Task: estimate the vdW-DF2 result for USi2 (I41/amd) (remark: in its own antiferromagnetic order).
Answer: magnetic moment 0.00 μB/formula unit

Task: estimate the r2SCAN meta-GGA result for rhombohedral TiCo4Al3 (No. 166).
Answer: total magnetic moment 0.00 μB/formula unit

Task: estimate the r2SCAN meta-GGA result for NaB2F7 (C2/c).
Answer: total spin moment per formula unit 0.00 μB

Task: estimate the r2SCAN meta-GGA result for cubic Sc12Co6Te (No. 204).
Answer: net moment per formula unit 1.08 μB